DFT results

With r2SCAN with HSE06 band edges, we obtain for interstitial Zr in Zr3O3N2 [Cm] (in the growth that favours it most) (remark: further charges may be stable) a defect formation energy at the valence band maximum (q = +4) of -6.70 eV, a defect formation energy at the valence band maximum (q = +3) of -4.38 eV and a defect formation energy at the valence band maximum (q = +2) of -1.79 eV.
Calculations on a (100)-oriented surface of Mg₈In₃ [C2/m, No. 12] (4.8 Å film) with DFT-LDA yield a work function of 3.80 eV.
With r²SCAN, we obtain for KBrF₄ (potassium tetrafluorobromate) [I4/mcm, No. 140] a bulk modulus B of 24 GPa.
Calculations on a (101̄1)-oriented surface of LiCuGe [P6̄m2, No. 187] with r²SCAN yield a specific surface energy of 0.71 J/m^2.
With r2SCAN+rVV10, we obtain for Sr2Pd3AuBi4 [P-4m2] a DOS at the Fermi level of 0.41 per eV per atom.
Calculations on In₅Sn [C2/m, No. 12] with r²SCAN yield a mean density of states in a window of roughly ±0.2 eV centred on EF of 0.426 states/eV per atom, a Hill shear modulus of 6.95 GPa, a Young's modulus (Voigt–Reuss–Hill average) of 19.71 GPa, a polarization-averaged intraband plasma energy of 9.402 eV, a direction-averaged ρλ of 8.294 10⁻¹⁶ Ω m² and a Voigt-Reuss-Hill Poisson ratio ν_VRH of 0.419.
With r2SCAN with HSE06 band edges, we obtain for ZrN on top of SiGe(110) (remark: this method failed its lab check) a Schottky barrier to the conduction band of 0.71 eV and a Schottky barrier to the valence band of 0.32 eV.
With r²SCAN, we obtain for BaB2S3O13 [Pnma] a Vzz at the Ba nucleus of -1.71 ×10²¹ V/m², a (Vxx − Vyy)/Vzz at the Ba site of 0.67, a Ba quadrupolar coupling constant CQ (absolute value) of 9.79 MHz, a highest nuclear quadrupole resonance frequency of barium of 5.25 MHz, a Vzz at the B nucleus of -0.73 ×10²¹ V/m² and a (Vxx − Vyy)/Vzz at the B site of 0.32.
With r²SCAN, we obtain for CsGaS₂ [C2, No. 5] a lowest Γ-point phonon frequency excluding acoustic modes (imaginary reported as negative) of 27.41 cm-1, a ⟨ε∞⟩ of 3.228 and a n∞ (orientational average) of 1.797.
Calculations on Ca₃ZnGa₂ [P4/mmm, No. 123] with r²SCAN yield a shear modulus G of 27.4 GPa, an E-modulus of 67.0 GPa, a Poisson's ratio σ of 0.22, a density of 3.70 g/cc, a bulk modulus under hydrostatic loading of 40.3 GPa and a universal elastic anisotropy index of 1.5.
With GGA-PBEsol, we obtain for Ge₃Si₃N₈ [R3, No. 146] (-1.5% biaxial strain in the (0001) plane) a total energy per atom referenced to zero strain of 7.730 meV per atom and an average in-plane stress (tensile positive) of -7.942 GPa.
With r2SCAN+rVV10, we obtain for Hf₃PtS₃Se₅ [P3m1, No. 156] a density of 7.293 g/cc, a mean nearest-neighbor separation of 2.569 Å, an a of 3.686 Å and a ⟨dNN⟩ (Hf site, 6-fold coordination) of 2.621 Å.
Calculations on Zr₂Rh₂Ga₃ [C2/m, No. 12] with r²SCAN yield an elastic constant C11 of 214 GPa, an elastic constant C12 of 112 GPa, an elastic constant C13 of 109 GPa, an elastic constant C22 of 259 GPa, an elastic constant C23 of 122 GPa and an elastic constant C33 of 227 GPa.
Calculations on TlAg₂AsSe₄ [I222, No. 23] with r2SCAN+rVV10 yield a N(EF) including spin-orbit coupling of 0.02 per eV per atom.
Calculations on Sc₂MgMnC [P4/mmm, No. 123] with r²SCAN yield an average QTAIM atomic volume of Sc of 13.0 Å^3, an average QTAIM atomic volume of Mg of 19.3 Å^3, an average QTAIM atomic volume of Mn of 23.9 Å^3 and an average QTAIM atomic volume of C of 16.0 Å^3.
Calculations on Fe2Ge3O8 [C2/m] with r2SCAN+U yield a largest on-site spin moment (sphere-integrated) of 3.37 μ_B.
Calculations on a neutral Pd-on-Sn antisite in FePd9Sn2 [P4/mmm] (24-atom cell, from the pure elements) with GGA-PBEsol yield a formation energy E_f of 1.98 eV.
Calculations on CsIrO₄ [C2/c, No. 15] with r²SCAN yield a hole effective mass along the c axis of 0.77 m0, a mh* normal to the bc plane of 36 m0 and a hole effective mass along the b axis of 37 m0.
With r²SCAN, we obtain for Ho3Ni6Al2 [Im-3m] (remark: 4f moments left out) a net magnetization of 0.00 Bohr magnetons per atom.
With r²SCAN, we obtain for Ba2RhPd3As4 [P-4m2] a CIELAB lightness of 71, a CIELAB a* (+ red, − green) of 1, a b* of 17 and a chroma (C*ab) of 17.
Calculations on BaMg₂P₂ [I4/mmm, No. 139] with DD-PBE0 yield a calculated smallest direct gap of 1.888 eV.
Calculations on holes in orthorhombic Sb2Se3 [Pnma] with PBEsol on HSE06 bands + SOC yield a m*_DOS (all valleys, 300 K) of 2.6 m0, an effective density of states N_eff at 300 K of 10 ×10¹⁹ per cm³, a modelled thermoelectric power at 1 × 10¹⁸ carriers/cm³ and 300 K of 590 μV K⁻¹, a modeled maximum power factor at 300 K of 9.6 μW/(cm K²), an ε∞ of 15.0 and a static relative permittivity of 71.7.
With r2SCAN+U, we obtain for Mn₂(SO₄)₃ (manganese(III) sulfate) [R3̄, No. 148] (at 300 K) a cubic anharmonic force as a percentage of the harmonic force at classical thermal displacements of 14.
With HSE, we obtain for a (110)-oriented surface of Mn₂Sn₃O₈ [C2/m, No. 12] (O-terminated, with O and Mn beneath, from the bulk band edges) a surface electron affinity χ of 4.69 eV.